Calculated properties

monoclinic Cu2SiS3(010) surface (space group Cc, No. 9) by HSE06, as a correction to r2SCAN+rVV10 => surface ionisation energy by HSE06 5.98 eV, surface electron affinity by HSE06 at the most stable face 3.45 eV
Zr3MnRh2 (space group Cmmm) by DFT-r2SCAN => mean field temperature 1400 K, Curie Weiss temperature 1400 K, magnon bandwidth 556 meV
Ca4P6O19 (space group P-1, No. 2), La substitutional on Ca (La(Ca)), Wyckoff 2i, at 0.19 0.01 0.63 in direct coordinates by r2SCAN with HSE06 band edges => zero phonon line (hole capture at charge -3) 5.18 eV, relaxation energy (hole capture at charge -3) 2.24 eV, mean phonon energy (hole capture at charge -3) 64 meV, lower bound on the Huang Rhys factor (hole capture at charge -3) 35.2, classical barrier to nonradiative capture (hole capture at charge -3) 0.96 eV, emission peak if radiative (hole capture at charge -3) 2.94 eV
K2Cu3As4O12 (space group C2/m, No. 12) by r2SCAN shifted to the HSE06 gap => refractive index at 589 nm (at 20° from c) 1.76, refractive index at 589 nm (at 41° from a) 1.89, refractive index at 589 nm (along b) 1.97
LiNbO3-type magnesium metatitanate (space group R3c, No. 161), calculated at 300 K by DFT-r2SCAN => frequency below which heat is carried in 100 nm grains (50%) 144 cm-1, frequency below which heat is carried in 100 nm grains (90%) 318 cm-1
Sc2MgIr4In (space group P4/mmm, No. 123) by PBEsol+SOC => plasma energy 4.5 eV, root mean square Fermi speed 0.63 ×10⁶ m/s, states of both spins at Fermi level 0.32 per eV per atom, electron phonon coupling lambda 0.14, transport electron phonon coupling 0.14, phonon energy below which half of the transport coupling lies 14 meV
Ba2Pt4AgZn3 (space group P-4m2, No. 115) by DFT-r2SCAN => volume 20.9 Å³ per atom
RbSr2CdF8 (space group Pmmm, No. 47) by DFT-HSE06 => sizes of the largest moments within atomic spheres (F) 0.48 μB
O63.64Zr18.18Al18.18 glass, O vacancy (V(O)), average over sites by DFT-r2SCAN (remark: the same calculation in HSE06 failed its lab check; a learned potential made the glass) => transition level above valence band (+2/+1) 3.15 eV, transition level above valence band (+1/0) 3.24 eV, transition level above valence band (0/-1) 4.02 eV, transition level above valence band (-1/-2) 3.94 eV, transition level above valence band (+2/0) 3.19 eV, transition level above valence band (0/-2) 3.98 eV
non-crystalline Fe56Co20Zr13B11 (at.%) by DFT-r2SCAN (remark: a learned potential made the glass) => harmonic heat capacity (500 K) 0.426 J/(g K), harmonic heat capacity (600 K) 0.432 J/(g K)
YCu12 (space group I4/mmm, No. 139) by DFT-r2SCAN => field gradient Vzz (Y) 0.37 ×10²¹ V/m², field gradient's asymmetry (Y) 0.00
carbon oxysulfide (COS) (space group R3m, No. 160) by r2SCAN+rVV10 => electrons per atom (filled shells, C 2p) 1.9, band centre from the valence band top (filled shells, C 2p) -4.73 eV, electrons per atom (filled shells, O 2p) 4.4, band centre from the valence band top (filled shells, O 2p) -4.61 eV, electrons per atom (filled shells, S 3p) 4.0, band centre from the valence band top (filled shells, S 3p) -1.43 eV
Ti10Ga6N (space group P-31m, No. 162) by DFT-r2SCAN => volume 15.4 Å³ per atom
TiCrGe (space group P4/nmm, No. 129) by PBEsol+DMFT at 600 K with a fixed double counting, paramagnetic => paramagnet's gap by DMFT 0.0 eV, mass enhancement by DMFT 1.80, electronic heat capacity coefficient γ by DMFT, per formula unit 17.6 mJ/(mol K²), instantaneous local moment by DMFT 2.3 μB, lasting local moment by DMFT 1.10 μB
Cs3AgCu2Cl8 (space group C2/m) by r2SCAN+rVV10 => mean electron effective mass 4.70 electron masses
La8Sn3Sb3 (space group C2, No. 5) by r2SCAN+rVV10 (remark: metallic, and in good metals electrons carry most of the heat) => bulk over shear modulus 1.87, longitudinal sound speed 3.70 km/s, transverse sound speed 2.07 km/s, mean sound speed 2.30 km/s, Debye temperature 214 K, minimum lattice thermal conductivity 0.42 W/(m K)
Ba2CuGa (space group R3m) by r2SCAN+rVV10 => shear modulus 5.3 GPa, Young's modulus 14.2 GPa, Poisson ratio 0.34, density 4.47 g/cm³, hydrostatic bulk modulus 14.2 GPa, universal anisotropy index 3.6
Fe3Co4Ga(101) surface (space group P4/mmm, No. 123), top layer half a layer of Co, then 2 Fe, 2 Co and FeGa by DFT-r2SCAN => work function 4.18 eV
HfTi2C2 (space group Immm) by PBEsol+DMFT => largest lasting moment of a d shell in the paramagnet 0.061 μB, largest instantaneous moment of a d shell 1.504 μB, mass enhancement of the quasiparticles 1.094
SrCaSn (space group Pnma, No. 62), calculated at 300 K by DFT-r2SCAN => frequency below which heat is carried in 100 nm grains (50%) 49 cm-1, frequency below which heat is carried in 100 nm grains (90%) 86 cm-1
La7Sn3N2 (space group Cmmm) by DFT-r2SCAN => field gradient Vzz (N) -1.62 ×10²¹ V/m², field gradient's asymmetry (N) 0.63, quadrupole coupling size (N) 0.801 MHz, highest NQR line (N) 0.726 MHz
AgZnGa3 (space group Cmcm) by DFT-r2SCAN => nearest neighbours (Zn–Ga) 2.60 Å, nearest neighbours (Ag–Ga) 2.74 Å
Hf3Fe8Ga (space group R3m, No. 160) by DFT-r2SCAN => formation energy -0.20 eV per atom
CaIrSn(10-10) surface (space group P-62m, No. 189), d_slab = 12.4 Å by r2SCAN+SOC (remark: doubtful) => density of states within about 0.2 eV of the Fermi level 0.454 states/eV per atom